DFT results

Fe₀.₂₅Co₀.₇₅Sn₂ in I4/mcm, random alloy by r2SCAN meta-GGA → mixing enthalpy ΔH_mix 5.2 meV per atom, solid-solution interaction parameter W 0.084 eV per shared site, density 8.84 g cm⁻³, relative volume deviation from Vegard's law 0.5 %